Simulation summary

MACE-MPA-0 (machine-learned potential) gives CaRuO₂S [No. 123] a cell volume of 78.66 Å³ and a number of atoms in the cell of 5.